First-principles data

Formula & Space group & Theory & Remark & Result \\
\hline
BiCrO3 & R-3c & rVV10+U & not the ground state & net moment m per formula unit 3.0 μB \\
ErNiGa4 & Cmcm & r²SCAN & 4f moments left out & total magnetic moment 0.00 μB/formula unit \\
KCaMnO4 & Fdd2 & r²SCAN & the magnetic order is undecided & total magnetic moment 2.00 μB/formula unit \\
CuPS$_4$ & C2/c, monoclinic & r²SCAN+rVV10 & - & net magnetic moment 0.00 μB/formula unit \\
CaLaAlO$_4$ & I4mm, tetragonal & r²SCAN & - & net magnetic moment 0.00 μB per formula unit \\
CoCO3 & R-3c & vdW-DF3-opt2 & in its own antiferromagnetic order & magnetic moment per formula unit 0.00 μB \\
BaNiZn & Pnma, orthorhombic & GGA-PBE & - & total magnetic moment 0.00 μB per formula unit \\
Hf$_2$(CN$_2$)N$_2$ & P-3m1, trigonal & r²SCAN+rVV10 & - & total magnetic moment 0.00 μB/formula unit \\
LiBiSe$_2$ & P3m1, trigonal & r²SCAN+rVV10 & - & total magnetic moment per formula unit 0.00 μB \\
Ni$_8$Li & I4/mmm, tetragonal & HSE & - & net moment m per formula unit 5.93 μB \\
SrGaSn$_5$ & C2/m, monoclinic & r²SCAN & - & magnetic moment 0.00 μB per formula unit \\
MgZrAs2Se6 & P-3m1 & r²SCAN+rVV10 & - & net magnetic moment 0.00 μB per formula unit \\
YCoSn & Pnma & r²SCAN & - & net magnetic moment 0.00 μB per formula unit \\
ScCoAl & Amm2, orthorhombic & GGA-PBE & - & magnetic moment per formula unit 0.15 μB \\
BaTa$_2$O$_3$(AsO$_4$)$_2$ & R32, rhombohedral & r²SCAN & - & net moment 0.00 μB/formula unit \\
Ag$_{16}$In$_7$SbB$_8$S$_{32}$ & I-4, tetragonal & HSE & - & total spin moment 0.00 μB per formula unit \\